1. non-crystalline 71.8SiO2–12.8B2O3–9La2O3–6.4Y2O3 (mol%): r2SCAN+rVV10 (remark: a learned potential made the glass) density (d) 3.277 g/cm3, Young modulus 65.507 GPa, ⟨CN_cation⟩ 4.493, bond length averaged over all bonds 1.884 Å, formation energy per atom -3.102 eV atom⁻¹
2. theta-TaN (P-6m2): r2SCAN modulus of rigidity 258 GPa, Young modulus 624 GPa [lab value: TaN (hcp): Young's modulus = 575.6 GPa]